Q: What does r2SCAN give for the (10-10) surface of InMo3S3 [P63/m]?
A: The adsorption energy of O by r2SCAN is 1.39 eV, the adsorption energy of C by r2SCAN is 3.65 eV and the adsorption energy of C less that of O by r2SCAN is 2.256 eV.

Task: estimate the r²SCAN+D3(BJ) result for CaYAg2Sn2 [P-3m1].
Answer: formation energy -0.60 eV per atom

Q: What does r2SCAN give for tetragonal MgCa2Ge2 [P4/mbm]?
A: The elastic constant (C11) is 86.6 GPa, the elastic constant (C12) is 29.5 GPa, the elastic constant (C13) is 33.1 GPa, the elastic constant (C33) is 89.1 GPa, the elastic constant (C44) is 42.4 GPa and the elastic constant (C66) is 54.3 GPa.

Task: estimate the PET-OMat-S (machine-learned potential) result for monoclinic AlLaSeS [Pm].
Answer: elastic Debye temperature 301.1 K

Task: estimate the HSE12s result for monoclinic TaGaO4(110) surface [C2/m] (10.8 Å slab).
Answer: surface electron affinity 2.77 eV

Task: estimate the HSE06 result for Zn(In)-Zn(In) in bixbyite In2O3 [Ia-3] (remark: the host may rearrange around Zn_In–Zn_In(+1); the host may rearrange around Zn_In(+1)).
Answer: binding energy (positive if they attract) (Zn_In(0) + Zn_In(+1) → Zn_In–Zn_In(+1)) 1.45 eV

Q: What does r²SCAN+rVV10 give for trigonal ordered Mg0.5Zn0.5Se(11-20) surface [P3m1] (outermost layer MgZnSe2, subsurface MgZnSe2, from the bulk band edges)?
A: The surface ionization energy is 6.16 eV.

Task: estimate the HSE06 result for the N(O) defect in tetragonal ZrSiO4 [I41/amd] (remark: N_O(+5) can rearrange into a lower defect; N_O(+5) may not be converged; the host may rearrange around N_O(+4); the host may rearrange around N_O(+5)).
Answer: transition level above valence band (+5/+4) 0.81 eV and transition level below conduction band (+5/+4) 5.65 eV